When hexagonal Al5Mn in P-62m, #189 is calculated with r2SCAN meta-GGA, the rigidity modulus is 57.9 GPa, the Young's modulus E is 139 GPa, the Poisson's ratio is 0.20, the crystal density is 3.53 g/cm³, the B is 78.4 GPa and the elastic anisotropy (universal index) is 0.18.
We ran r²SCAN+rVV10 on tetragonal AgIrMg2 in P4/mmm, #123 and found that its rigidity modulus is 48 GPa and its Young's modulus E is 125 GPa.
When SbS24I3 in R3m is calculated with r²SCAN+rVV10, the rigidity modulus is 6.6 GPa, the Young's modulus E is 16.5 GPa, the Poisson's ratio is 0.26, the crystal density is 2.74 g/cm³, the B is 10.9 GPa and the elastic anisotropy (universal index) is 0.33.
When cubic N2TiV in Fd-3m, #227 is calculated with DFT (PBEsol), the rigidity modulus is 203 GPa and the Young's modulus E is 503 GPa.